First-principles data

- I41/amd Sn(110) on P-4m2 Si3Ge(210) [diamond structure (310)]: r2SCAN+rVV10 with HSE06 band edges (remark: this method failed a lab check: a barrier's change between two metals on one substrate) electron injection barrier 0.516 eV, hole injection barrier 0.309 eV